First-principles data

Crystal & Symmetry & Case & Method & Result \\
\hline
NbCoZn$_{2}$ & F$\bar{4}$3m, #216 & - & r2SCAN & net spin moment 0.00 Bohr magnetons per atom \\
KEu$_{2}$Cl$_{6}$ & P$\bar{3}$1m, #162 & - & r²SCAN+rVV10 & Cl NQCC (absolute value) 5.80 MHz; highest ν$_{NQR}$(Cl) 2.90 MHz \\
MgCd3SeTe3 & P3m1 & - & HSE06 & ΔH$_{f}$ -0.73 eV atom⁻¹ \\
Co$_{4}$Au$_{2}$Si$_{7}$ & C2/m, #12 & - & r2SCAN & ε$_{2}$ at 3 eV excluding the intraband (Drude) term 14; ε$_{2}$ at 5 eV excluding the intraband (Drude) term 12 \\
ScMn$_{2}$Ni$_{9}$ & P4/mmm, #123 & - & r2SCAN & bare intraband plasma frequency ħω_p 4.05 eV; lowest of the three principal unscreened plasma energies 3.57 eV; first (lowest) plasmon energy 11.68 eV; total solar absorptance of an opaque surface 39 %; fraction of daylight transmitted by a 10-nm-thick film 14 %; width of the photon-energy range with hyperbolic dispersion 0.00 eV \\
Mn$_{3}$Ir & P6$_{3}$/mmc, #194 & (20$\bar{2}$1) surface & r2SCAN & work function φ 4.42 eV \\
ordered Hg$_{0.4}$Zn$_{0.6}$Se$_{0.8}$Te$_{0.2}$ & R3m, #160 & $\mathrm{v_{Zn}}$[0] (next to 4 Se), 40-atom cell & HSE06 & calculated largest energy gap near the Fermi level 0.879 eV; calculated highest occupied to lowest unoccupied eigenvalue gap 0.000 eV \\
Sc3Pd2Au3 & P-62m & - & r2SCAN & mean atomic volume 18.3 A^3/atom \\